DFT-HSE06 predicts that monoclinic Cu3RbS2 [C2/m] has an average distance from the Rb site to its 20 nearest neighbors of 3.732 Å.